First-principles data

| Crystal | Symmetry | Method | Result |
|---|---|---|---|
| disilicon dinitride oxide (110)–Pt₃Sn(111) interface | - | r²SCAN+rVV10 with HSE06 band edges | Ec − EF at the interface 4.62 eV |
| Ba1 Ca1 O12 Sn2 Te2 | P312, No. 149 | DFT-r2SCAN | phonon thermal conductivity κph in the direction where it is highest, from the Boltzmann equation with r2SCAN at 300 K 6.69 W/m-K |